Q: What does AM05+U give for NaLiTiTeO6 (R3) (remark: doubtful: it includes the strain energy of another functional's geometry)?
A: The mixing enthalpy with respect to R3 Na2TiTeO6 and R3 Li2TiTeO6 is 5.160 meV atom⁻¹.